1. ordered In₀.₅GaAl₀.₅O₃ [R3, no. 146]: GGA-PBEsol cell volume V (hexagonal axes, 30 atoms) 305.6 Å³
2. La₃YSb₄ [Cmmm, no. 65]: MACE-MPA-0 (machine-learned potential) volume of the unit cell (Z = 2) 542.9 Å³, volume per atom 33.93 Å³
3. Ga₃N₂P [P3m1, no. 156]: GGA-PBEsol cell volume 167.8 Å³, number of atoms in the cell 12, volume per atom 13.98 Å³
4. NbPt₃S₈ [P-3m1, no. 164]: GFN1-xTB (tight binding) (remark: doubtful: it relaxed to a cell whose proportions differ from the given one's by over 8%) unit cell volume (Z = 1) 196.5 Å³